Simulation summary

compound & symmetry & case & method & remark & result \\
\hline
CrFe3Sb4 & P-3m1 & In substituting for Sb (next to 3 Cr and 3 Fe), 1 in 16 & r²SCAN+rVV10 & doubtful: the run may have ended in a false, metastable or unconverged electronic or spin state & D(E) averaged from about 0.4 eV below to about 0.4 eV above E$_{F}$ 0.671 states/eV per atom; spin polarisation of the electronic states near the Fermi level -28.47 %; total magnetic moment per cell 41.53 μ_B; maximum atom-resolved spin moment 3.346 μ_B \\
Cu$_{2}$SnTe$_{3}$ & No. 8 & - & LDA & - & D(E) averaged from about 0.4 eV below to about 0.4 eV above E$_{F}$ 0.241 states/eV per atom \\
CaLa6Te8 & I4/mmm & neutral H interstitial, 30-atom cell & HSE06 & doubtful & D(E) averaged from about 0.4 eV below to about 0.4 eV above E$_{F}$ 0.302 states/eV per atom \\
U$_{2}$Cu$_{4}$Bi$_{5}$ & No. 139 & - & PBEsol & not the ground state & D(E) averaged from about 0.4 eV below to about 0.4 eV above E$_{F}$ 1.373 states/eV per atom; spin polarisation of the electronic states near the Fermi level 69.67 %; maximum atom-resolved spin moment 2.098 μ_B \\
ZrTaCSn & No. 156 & P3m1-ordered, unlike-pair fraction 17% & r2SCAN & - & D(E) averaged from about 0.4 eV below to about 0.4 eV above E$_{F}$ 0.437 states/eV per atom \\
Sc$_{2}$IrCu & No. 123 & - & PBEsol & - & D(E) averaged from about 0.4 eV below to about 0.4 eV above E$_{F}$ 0.600 states/eV per atom \\
CoNi7 & P-6m2 & - & LDA & - & D(E) averaged from about 0.4 eV below to about 0.4 eV above E$_{F}$ 1.580 states/eV per atom; spin polarisation of the electronic states near the Fermi level -64.68 %; maximum atom-resolved spin moment 1.670 μ_B \\
YGaSiGe & No. 123 & superlattice period 2 + 2 & LDA & - & D(E) averaged from about 0.4 eV below to about 0.4 eV above E$_{F}$ 0.414 states/eV per atom \\
Sr2Pt4Ga3Sn & P-4m2 & neutral Sn-on-Pt antisite (site 3 of 3), 30-atom cell & r2SCAN & - & D(E) averaged from about 0.4 eV below to about 0.4 eV above E$_{F}$ 0.392 states/eV per atom \\
Ge2Te3 & P-31m & - & rev-vdW-DF2 & - & D(E) averaged from about 0.4 eV below to about 0.4 eV above E$_{F}$ 0.458 states/eV per atom \\
Zr3Nb5C4N4 & P1 & neutral Zr vacancy (next to 4 C and 2 N), 32-atom cell & HSE06 & - & D(E) averaged from about 0.4 eV below to about 0.4 eV above E$_{F}$ 0.264 states/eV per atom \\
Ni2Cu7 & P-62m & neutral Cu vacancy (11-fold site), 27-atom cell & HISS & - & D(E) averaged from about 0.4 eV below to about 0.4 eV above E$_{F}$ 0.268 states/eV per atom \\
Y$_{4}$Co$_{4}$Ga & No. 12 & neutral Y vacancy defect (VY) (14-fold site), 27-atom supercell & PBEsol & - & D(E) averaged from about 0.4 eV below to about 0.4 eV above E$_{F}$ 1.010 states/eV per atom; spin polarisation of the electronic states near the Fermi level -8.43 %; total magnetic moment per cell 2.415 μ_B; maximum atom-resolved spin moment 0.576 μ_B \\
TiTaRuCo5 & Pmm2 & neutral Ti vacancy, 32-atom cell & r²SCAN+rVV10 & - & D(E) averaged from about 0.4 eV below to about 0.4 eV above E$_{F}$ 0.787 states/eV per atom; spin polarisation of the electronic states near the Fermi level -69.63 %; total magnetic moment per cell 24.86 μ_B; maximum atom-resolved spin moment 1.664 μ_B \\
BeCdSn$_{2}$Sb$_{2}$As$_{2}$ & No. 42 & - & HSE06 & - & D(E) averaged from about 0.4 eV below to about 0.4 eV above E$_{F}$ 0.054 states/eV per atom; energy of mixing ΔE$_{mix}$ (reference states: BeCdSn$_{2}$As$_{4}$ and BeCdSn$_{2}$Sb$_{4}$, both in space group I-42m) 25.90 meV per atom \\
Mg$_{6}$Ga$_{3}$Si$_{2}$Ge & No. 5 & - & HSE06 & - & D(E) averaged from about 0.4 eV below to about 0.4 eV above E$_{F}$ 0.169 states/eV per atom \\
LaMn$_{2}$Si$_{2}$C & No. 123 & spin polarisation off & PBEsol & - & D(E) averaged from about 0.4 eV below to about 0.4 eV above E$_{F}$ 0.728 states/eV per atom; ΔE vs. FM start 3.08 meV per Mn atom \\
BaAgZn$_{2}$ & No. 160 & neutral antisite Zn on the Ag sublattice (ZnAg), 32-atom supercell & optB88-vdW & - & D(E) averaged from about 0.4 eV below to about 0.4 eV above E$_{F}$ 0.613 states/eV per atom \\
BaPtZn & P63/mmc & Cd substituting for Zn, 1 in 12 & optB88-vdW & - & D(E) averaged from about 0.4 eV below to about 0.4 eV above E$_{F}$ 0.437 states/eV per atom \\
MoIr$_{3}$ & No. 194 & Nb substitutional on Mo (NbMo), Nb doping level: 25% & LAK & - & D(E) averaged from about 0.4 eV below to about 0.4 eV above E$_{F}$ 0.530 states/eV per atom \\
Ti$_{2}$TaNbNi$_{2}$Ga$_{10}$ & No. 139 & constrained to the Ti$_{2}$TaNbNi$_{2}$Al$_{10}$ lattice & PBEsol & - & D(E) averaged from about 0.4 eV below to about 0.4 eV above E$_{F}$ 0.698 states/eV per atom \\
Y7Pt2Se2 & Imm2 & neutral Y vacancy (next to 2 Pt and 2 Se), 33-atom cell & HSE06 & - & D(E) averaged from about 0.4 eV below to about 0.4 eV above E$_{F}$ 0.597 states/eV per atom \\
trigonal Pt2SSeTe2 & P-3m1 & Br substitutional on S (Br_S), 1 out of 6 & MS1 & - & D(E) averaged from about 0.4 eV below to about 0.4 eV above E$_{F}$ 0.404 states/eV per atom \\
Ru2B3 & P63/mmc & Pd substituting for Ru, 6.25% Pd & HISS & - & D(E) averaged from about 0.4 eV below to about 0.4 eV above E$_{F}$ 0.127 states/eV per atom \\